First-principles data

Ca3Zn2Al7 in R-3m
functional: r2SCAN meta-GGA
mean Bader basin volume (Ca): 14.5 Å³
mean Bader basin volume (Zn): 22.5 Å³
mean Bader basin volume (Al): 21.2 Å³

Ba2AgGa2 in C2/m, monoclinic
functional: r2SCAN meta-GGA
bulk modulus: 27 GPa

Ba3O2Br in P21/m
functional: HSE06 hybrid DFT
theoretical band gap: 0.00 eV

La2CoIrO6 in P21/c, monoclinic, (010)-oriented surface, 2 O termination above La
functional: r2SCAN meta-GGA
work function: 4.40 eV

laurionite-type barium hydroxide iodide, potassium substitutional on barium, in the growth that favours it most
functional: r²SCAN+rVV10 with HSE06 band edges
remark: further charges may be stable
formation energy with Fermi level at valence band top (charge +1): 2.00 eV
formation energy with Fermi level at valence band top (charge 0): 1.76 eV
formation energy with Fermi level at valence band top (charge -1): 2.92 eV

ZnGeP2 in P-4m2, +2% biaxial strain in the (001) plane
functional: PET-MAD-S 1.6 (machine-learned potential)
energy relative to the unstrained cell: 5.850 meV/atom
mean in-plane stress, positive in tension: 2.311 GPa

cupric nitrate in P-1, triclinic, at 300 K
functional: r²SCAN+rVV10
median speed (heat carriers along the best direction): 2.8 km/s
median lifetime (heat carriers along the best direction): 4.2 ps

delafossite CuInO2 in R-3m, holes
functional: HSE06 with spin–orbit coupling
highest power factor over relaxation time (300 K): 36 ×10¹⁰ W/(m K² s)
highest power factor over relaxation time (600 K): 66 ×10¹⁰ W/(m K² s)
highest power factor over relaxation time (900 K): 85 ×10¹⁰ W/(m K² s)

HfCuAl in P-6m2, hexagonal
functional: r2SCAN meta-GGA
formation energy: -0.38 eV/atom

MgCoRu2C in P4/mmm
functional: r2SCAN meta-GGA
log moment slope with log volume: 2.02
hydrostatic bulk modulus: 203 GPa

Y2SSeH2 in P-3m1
functional: DFT (PBEsol)
hole mass (harmonic mean over directions): 0.204 m_e
shear modulus (Hill average): 72.89 GPa
Young's modulus (Hill average): 173.6 GPa
elastic constant C11: 194.7 GPa
elastic constant C12: 50.18 GPa

inverse spinel NFO in Imma, orthorhombic, at 600 K
functional: r²SCAN+U
frequency below which heat is carried (50%): 71 cm-1
frequency below which heat is carried (90%): 194 cm-1

BiScTeO6 in P-31c
functional: r2SCAN meta-GGA
electron mass (in the ab plane): 0.51 m_e
electron mass (along c): 0.74 m_e

La4P3Se in Cmmm, orthorhombic
functional: r²SCAN+rVV10
unscreened plasma energy of free electrons: 3.38 eV
lowest plasmon: 1.08 eV
width of clear window above plasmon: 0.38 eV
sunlight absorbed by an opaque piece: 67 %
daylight through a 10 nm film: 52 %
width of hyperbolic range: 0.00 eV

Ca3In2Al in P4/mmm
functional: PET-MAD-S 1.6 (machine-learned potential)
remark: without LO-TO splitting
highest zone-center phonon: 213 cm-1

Pt4Ni in I4/mmm, tetragonal
functional: DFT (PBEsol)
formation energy: -0.04 eV/atom